First-principles data

Within PBEsol, with HSE06's band energies, B3 beryllium telluride is found to have a relative contribution of acoustic phonons to the resistivity for conduction electrons, to the nearest 5 per cent of 40 %, a momentum relaxation time τ_m of electrons of 120 fs, an electron mobility along the highest-mobility axis (full matrix elements) of 600 cm²/Vs, an abs(S) at n_e = 10¹⁸ cm⁻³ (same model) of 420 μV/K, an electron density-of-states effective mass (HSE06) of 0.92 m0 and a relative contribution of acoustic modes to the resistivity of holes, to the nearest 5% of 35 %.